Simulation summary

hexagonal Hf6SiBi2 (P-62m) by r2SCAN meta-GGA → field gradient Vzz (Si) -2.66 ×10²¹ V/m², field gradient's asymmetry (Si) 0.00, field gradient Vzz (Bi) 2.68 ×10²¹ V/m², field gradient's asymmetry (Bi) 0.00, quadrupole coupling size (Bi) 27.4 MHz, highest NQR line (Bi) 4.57 MHz
C12H22CdN4O14 (P-1) by r2SCAN+rVV10 → volume 9 Å³ per atom
Sc6As5Se (C2/m), (10-1) surface by r2SCAN meta-GGA → work function 3.8 eV
hexagonal intermetallic SrZn3Ag2 (P6/mmm) by SevenNet-0 (machine-learned potential) → volume 21 Å³ per atom
cubic intermetallic Ca3Ag8 (Im-3m), dilute Ga dopant by r2SCAN meta-GGA (remark: it replaces Ag) → heat of solution at saturation 0.21 eV, change of volume -3.6 Å³ per solute atom
trigonal titanium vanadium nitride (TiVN) (P3m1), (11-20) slab, film thickness 4.3 Å by r2SCAN meta-GGA → density of states within about 0.2 eV of the Fermi level 0.752 states/eV per atom
orthorhombic perovskite KNbO3, [001], [100] shear strain component = +3.38% by DFT (PBEsol) → lowest optical phonon at the zone centre (negative if imaginary) 147.7 cm⁻¹, mean electronic relative permittivity 5.479, long-wavelength refractive index (mean over directions) 2.341 [experiment: unstrained KNbO3 (Amm2): electronic permittivity = 4.69, refractive index = 2.3]
emplectite (BiCuS2), S on the Bi site, in the growth environment that most promotes this defect by r2SCAN+rVV10 with HSE06 band edges → formation energy with Fermi level at valence band top (charge +1) 1.97 eV, formation energy with Fermi level at valence band top (charge -1) 2.90 eV
Ga5O7(OH) (P63mc) by r2SCAN meta-GGA → strongest Raman line 3546 cm-1, strongest Raman line percent of area 32, strongest Raman line efficiency 46 ×10⁻⁹ per cm per sr, total Raman efficiency 140 ×10⁻⁹ per cm per sr, mean electronic permittivity 3.78
monoclinic intermetallic La3MgPt (C2/m) by r2SCAN meta-GGA → unscreened plasma energy of free electrons 2.44 eV, least unscreened plasma energy over polarisations 2.28 eV, lowest plasmon 11.08 eV, plasmonic quality −ε1/ε2 at 633 nm 0.61, sunlight absorbed by an opaque piece 37 %, daylight through a 10 nm film 30 %
MnPd6Al (P4/mmm) by r2SCAN meta-GGA → volume 15 Å³ per atom
monoclinic Mo5Ge2As2 (C2/m) by r2SCAN meta-GGA → logarithmic mean energy of the phonons that couple in r2SCAN 20.8 meV, product of λ and the phonons' mean square energy in r2SCAN 139 meV²
AuSeO3 (P-1) by r2SCAN+rVV10 shifted to the HSE06 gap → refractive index at long wavelengths 2.25, electronic permittivity 5.08, refractive index at 589 nm 2.48, birefringence at long wavelengths 0.220, birefringence at 589 nm 0.470, onset of direct absorption at 1 per μm 1.73 eV
triclinic RbSb2(PO4)(SO4)2 (P-1) by r2SCAN meta-GGA → electrons per atom (filled shells, P 3p) 1.1, band centre from the valence band top (filled shells, P 3p) -5.91 eV, electrons per atom (filled shells, S 3p) 1.2, band centre from the valence band top (filled shells, S 3p) -6.31 eV, electrons per atom (filled shells, O 2p) 4.9, band centre from the valence band top (filled shells, O 2p) -3.30 eV
orthorhombic ordered Sn0.5Ge0.5O2 (Cmmm), (110) slab, outermost layer O, subsurface Ge, from the bulk band edges by HSE06 hybrid DFT → surface ionization energy 8.9 eV
B1 CsI by HSE06 hybrid DFT → calculated band gap 5.0 eV [experiment: CsI (Pm-3m): band gap = 6.2 eV]
orthorhombic cesium gold zinc telluride (CsAuZnTe2) (Cmme) by vdW-DF-cx → calculated band gap 1.6 eV
orthorhombic ordered Ga0.5Al0.5P0.5As0.5 (Pmm2), (100) plane strained biaxially by +1.5% by GW (G0W0 from r2SCAN) → calculated band gap 1.9 eV
monoclinic intermetallic TiNi4Ir (C2/m) by r2SCAN meta-GGA → resistivity times mean free path along worst axis 14.6 ×10⁻¹⁶ Ω m², spin polarisation of current 28 %
La2Cu3AgAs4 (P-4m2) by r2SCAN meta-GGA → states at the Fermi level per eV per atom of its element (La 5d) 0.11, states at the Fermi level per eV per atom of its element (La 4f) 0.071, states at the Fermi level per eV per atom of its element (Cu 3d) 0.053, states at the Fermi level per eV per atom of its element (Ag 4d) 0.009, states at the Fermi level per eV per atom of its element (As 4s) 0.014, states at the Fermi level per eV per atom of its element (As 4p) 0.16
cubic intermetallic CsMgBi (P213), (110) slab by r2SCAN meta-GGA → surface energy 0.3 J/m²
monoclinic C10H18OS4 (P21) by r2SCAN+rVV10 → nearest neighbours (C–H) 1.09 Å, nearest neighbours (C–O) 1.21 Å, nearest neighbours (C–S) 1.80 Å
monoclinic lithium strontium titanium fluoride (LiSrTiF6) (Cc) by r2SCAN+U → formation energy -3.8 eV per atom
rhombohedral intermetallic ZrRh4Zn3 (R-3m) by r2SCAN meta-GGA → mean Bader charge (Zr) 1.72 e, mean Bader charge (Rh) -0.71 e, mean Bader charge (Zn) 0.38 e